| Crystal | Space group | Case | Theory | Remark | Result | experimental value |
|---|---|---|---|---|---|---|
| PdPt6Cu5 | P2/m | - | r2SCAN meta-GGA | - | absorption of a small sphere in water (400 to 700 nm) 17 μm²/μm³; absorption of a small sphere in water (700 to 1350 nm) 3.1 μm²/μm³ | - |
| ordered Sr0.5Ca0.5Zn | #26 | - | r2SCAN meta-GGA | - | formation energy -0.2 eV per atom | - |
| Ag5Zn2Ga2 | #2 | - | r2SCAN meta-GGA | - | resistivity times mean free path along worst axis 13.3 ×10⁻¹⁶ Ω m² | - |
| AuCrTe2 | #8 | - | r2SCAN meta-GGA | not the ground state | formation energy -0.2 eV per atom | - |
| Ca2YCu2 | #127 | neutral O_i, 30 atoms per supercell, pure elements as reference | HSE06 hybrid DFT | doubtful: it includes the strain energy of another functional's geometry | formation energy -5.8 eV | - |
| Pca21 CoAsS(120) on R3m BaTiO3(11-20) | - | - | r2SCAN+rVV10 with HSE06 band edges | - | valence offset (film less substrate) 2.03 eV; conduction offset (film less substrate) 0.147 eV | - |
| SrSnO3 (101) | #74 | terminated by Sr2O2 over O and, on the other side, terminated by O over Sn2O2 | r2SCAN meta-GGA | - | mean surface energy 1.31 J/m²; filled surface states above valence top 0.20 eV; empty surface states below conduction bottom 1.00 eV; mean tensile surface stress averaged over directions 2.0 N/m | - |
| CeSeF | #129 | - | vdW-DF2 | - | density of states within about 0.2 eV of the Fermi level 1.827 states/eV per atom; spin polarisation near the Fermi level 100 %; largest spin moment on one atom 0.989 μB | - |
| NiPtSe2 | #58 | fixed NiPdSe2 cell | PBEsol+DMFT | - | largest lasting moment of a d shell in the paramagnet 0.174 μB; largest instantaneous moment of a d shell 1.028 μB; mass enhancement of the quasiparticles 1.324 | - |
| CuIn5Se8 | #111 | - | r2SCAN+rVV10 and r2SCAN | - | strongest infrared line 161 cm-1; strongest infrared line's intensity 417 km/mol; total infrared intensity 2360 km/mol; highest polar longitudinal frequency 236 cm-1 | - |
| BaSrYWO6 | #2 | - | r2SCAN+rVV10 | - | elongation of the equilibrium shape 1.04; flatness of the equilibrium shape 1.01; share of the equilibrium shape on its main form of face 14 %; mean surface energy of the equilibrium shape 1.34 J/m²; formation energy of a 5 nm particle -3.010 eV per atom; sphericity of the equilibrium shape 0.95 | - |
| C14 Laves phase NbCo2 | - | - | r2SCAN meta-GGA | - | mean on site force constant (Nb) 118 N/m; mean on site force constant (Co) 146 N/m | - |
| Mg3Al2Si3O12 | Ia-3d | - | HSE06 hybrid DFT | - | calculated least direct gap 7.11 eV | band gap = 8.7 eV (pyrope, 300 K, normal-incidence specular reflectance) |
| V3Rh2 | #139 | - | r2SCAN meta-GGA | - | interband ε2 (3 eV) 24; interband ε2 (5 eV) 11 | - |
| LiMnAlH6 | P21/c | - | r2SCAN meta-GGA | - | electron effective mass 2.70 electron masses | - |
| AgRuTeO6 | #163 | at a temperature of 600 K | r2SCAN meta-GGA | - | lattice thermal conductivity (a) 3.8 W/(m K); lattice thermal conductivity (b) 3.8 W/(m K); lattice thermal conductivity (c) 0.91 W/(m K) | - |
| SrC3H | #164 | - | r2SCAN meta-GGA | - | calculated band gap 0.0 eV | - |
| ordered In0.5Al0.5Sb (112) | #115 | terminated by InAlSb2 over InAlSb2 | r2SCAN+rVV10 | - | tensile surface stress averaged over directions 0.5 N/m | - |
| BaAg2TiSe3S | #1 | positive charge carriers (holes) | r2SCAN + spin-orbit coupling | The undoped crystal's own electrons and holes change the coefficient by 10 μV/K or more up to 10¹⁸ per cm³ at 900 K, and the second set's often at heavier doping and lower temperature too. Those values hang on the gap, and on giving electrons and holes the same relaxation time. r2SCAN usually makes a gap too narrow. HSE06 gives these bands a gap of 1.33 eV | highest power factor over relaxation time (300 K) 2.9 ×10¹⁰ W/(m K² s); highest power factor over relaxation time (600 K) 7.8 ×10¹⁰ W/(m K² s); highest power factor over relaxation time (900 K) 14 ×10¹⁰ W/(m K² s) | - |
| LaIr2Sn2 | #129 | - | r2SCAN meta-GGA | - | mean Bader basin volume (La) 22.0 Å³; mean Bader basin volume (Ir) 25.0 Å³; mean Bader basin volume (Sn) 18.8 Å³ | - |
| Sc2Ti3Sn4 | #14 | - | r2SCAN meta-GGA | - | sizes of spin moments (with spin-orbit coupling, Ti) 0.55 μB; net spin moment (with spin-orbit coupling) 2.37 μB per formula unit | - |
| Sr2CuZn3Sn4 | P-4m2 | - | r2SCAN meta-GGA | - | colour CIELAB (L*) 77; colour CIELAB (a*) -3; colour CIELAB (b*) -4; colour CIELAB (C*) 5 | - |
| HfS2 | Fd-3m | interstitial H, in the growth that favours it most | r2SCAN with HSE06 band edges | - | formation energy with Fermi level at valence band top (charge +1) -0.17 eV; formation energy with Fermi level at valence band top (charge 0) 1.26 eV; formation energy with Fermi level at valence band top (charge -1) 3.08 eV | - |
| Ta2V | #129 | - | MS0 | - | density of states within about 0.4 eV of the Fermi level 1.384 states/eV per atom | - |
| KPuGeO5 | C2/c | - | r2SCAN meta-GGA | - | electron density of states mass 15 m_e; effective density of conduction states at 300 K 1.4e+21 per cm³; distance to the next conduction band of its spin 0.00 eV; distance to the conduction bottom of the other spin 0.61 eV; hole mass 3.8 m_e; hole density of states mass 2.9 m_e | - |
| SnTe2 | #61 | - | r2SCAN+rVV10 | - | elastic constant (C11) 31.9 GPa; elastic constant (C12) 31.2 GPa; elastic constant (C13) 31.0 GPa; elastic constant (C22) 35.7 GPa; elastic constant (C23) 33.9 GPa; elastic constant (C33) 34.9 GPa | - |
| AgRh(SO4)2 | C2/m | (101) surface, ending in O over 3 O | r2SCAN meta-GGA | - | filled surface states above valence top 0.19 eV; empty surface states below conduction bottom 0.78 eV; tensile surface stress averaged over directions 0.9 N/m | - |
| LaCeBeN3 | #11 | - | r2SCAN meta-GGA | - | calculated band gap 1.0 eV | - |
| AlCrTe4 | #10 | - | r2SCAN+rVV10 | - | nearest neighbours (Cr–Te) 2.69 Å; nearest neighbours (Al–Te) 2.76 Å | - |
| KH | #225 | Nd_K | HSE06 hybrid DFT | 4f levels left out | transition level above valence band (+2/+1) 2.46 eV; transition level below conduction band (+2/+1) 2.04 eV; transition level above valence band (+1/0) 3.52 eV; transition level below conduction band (+1/0) 0.98 eV; transition level above valence band (0/-1) 4.40 eV; transition level below conduction band (0/-1) 0.10 eV | - |
| Ba3Sn(PF6)8 | Cm | - | HSE06+D3 | - | calculated band gap 7.2 eV | - |
| Li3TbBi2 | #164 | - | r2SCAN meta-GGA | metallic, and in good metals electrons carry most of the heat | bulk over shear modulus 1.30; longitudinal sound speed 3.41 km/s; transverse sound speed 2.10 km/s; mean sound speed 2.32 km/s; Debye temperature 244 K; minimum lattice thermal conductivity 0.53 W/(m K) | - |